Calculated properties

B1 yttrium monoarsenide, temperature: 300, grain: 20 | r2SCAN meta-GGA | share of the heat-carrying phonons' scattering that is by four-phonon collisions at 300 K by the Boltzmann equation in r2SCAN 19.7 % | free path beyond which half of the heat is carried at 300 K by the Boltzmann equation in r2SCAN 69.4 nm
VMgS2 (R-3m), temperature: 300 | r2SCAN+rVV10 | share of the heat-carrying phonons' scattering that is by four-phonon collisions at 300 K by the Boltzmann equation in r2SCAN 17.0 % | free path beyond which half of the heat is carried at 300 K by the Boltzmann equation in r2SCAN 20.1 nm
GaNiZr (P-62c), temperature: 300 | r2SCAN meta-GGA | share of the heat-carrying phonons' scattering that is by four-phonon collisions at 300 K by the Boltzmann equation in r2SCAN 4.0 % | free path beyond which half of the heat is carried at 300 K by the Boltzmann equation in r2SCAN 19.5 nm
HfSc2N3 (Immm), temperature: 300 | r2SCAN meta-GGA | share of the heat-carrying phonons' scattering that is by four-phonon collisions at 300 K by the Boltzmann equation in r2SCAN 4.0 % | free path beyond which half of the heat is carried at 300 K by the Boltzmann equation in r2SCAN 123.6 nm
CrMn2SbO6 (R3), temperature: 300 | r2SCAN meta-GGA | share of the heat-carrying phonons' scattering that is by four-phonon collisions at 300 K by the Boltzmann equation in r2SCAN 8.3 % | free path beyond which half of the heat is carried at 300 K by the Boltzmann equation in r2SCAN 65.9 nm